Simulation summary

r²SCAN run on PdPtAgIn in F-43m finished: volume-normalised absorption cross-section of a small spherical particle in water over 400–700 nm = 28 μm²/μm³, volume-normalised absorption cross-section of a small spherical particle in water over 700–1350 nm = 5.1 μm²/μm³
r²SCAN run on CaIrGaSn in Cmc2₁ finished: volume-normalised absorption cross-section of a small spherical particle in water over 400–700 nm = 20 μm²/μm³, volume-normalised absorption cross-section of a small spherical particle in water over 700–1350 nm = 5.9 μm²/μm³
r²SCAN run on La₂Ni₃AgSi₄ in P4̄m2 finished: volume-normalised absorption cross-section of a small spherical particle in water over 400–700 nm = 18 μm²/μm³, volume-normalised absorption cross-section of a small spherical particle in water over 700–1350 nm = 7.5 μm²/μm³
r²SCAN run on NiAuAs₄ in P2₁/c finished: volume-normalised absorption cross-section of a small spherical particle in water over 400–700 nm = 8.9 μm²/μm³, volume-normalised absorption cross-section of a small spherical particle in water over 700–1350 nm = 3.4 μm²/μm³
r²SCAN run on CaYAgZn in P4mm finished: volume-normalised absorption cross-section of a small spherical particle in water over 400–700 nm = 31 μm²/μm³, volume-normalised absorption cross-section of a small spherical particle in water over 700–1350 nm = 5.8 μm²/μm³
r²SCAN run on Sc₅ZnIn₃ in P6₃/mcm finished: volume-normalised absorption cross-section of a small spherical particle in water over 400–700 nm = 23 μm²/μm³, volume-normalised absorption cross-section of a small spherical particle in water over 700–1350 nm = 5.8 μm²/μm³
r²SCAN run on Ba₂PtSn₆ in P3̄m1 finished: volume-normalised absorption cross-section of a small spherical particle in water over 400–700 nm = 15 μm²/μm³, volume-normalised absorption cross-section of a small spherical particle in water over 700–1350 nm = 4.8 μm²/μm³
r²SCAN run on Y₂Zn₂Te in R3̄m finished: volume-normalised absorption cross-section of a small spherical particle in water over 400–700 nm = 20 μm²/μm³, volume-normalised absorption cross-section of a small spherical particle in water over 700–1350 nm = 9.5 μm²/μm³
r²SCAN run on Pd₈Sn₂Sb in Immm finished: volume-normalised absorption cross-section of a small spherical particle in water over 400–700 nm = 23 μm²/μm³, volume-normalised absorption cross-section of a small spherical particle in water over 700–1350 nm = 5.1 μm²/μm³
r²SCAN run on HfRh₂P₂ in P3̄m1 finished: volume-normalised absorption cross-section of a small spherical particle in water over 400–700 nm = 14 μm²/μm³, volume-normalised absorption cross-section of a small spherical particle in water over 700–1350 nm = 7.2 μm²/μm³
r²SCAN run on Ni₄PdAlAs in P4/mmm finished: volume-normalised absorption cross-section of a small spherical particle in water over 400–700 nm = 16 μm²/μm³, volume-normalised absorption cross-section of a small spherical particle in water over 700–1350 nm = 3.0 μm²/μm³
r²SCAN run on Hf₃Ti₂Ge₃ in P6₃/mcm finished: volume-normalised absorption cross-section of a small spherical particle in water over 400–700 nm = 13 μm²/μm³, volume-normalised absorption cross-section of a small spherical particle in water over 700–1350 nm = 5.0 μm²/μm³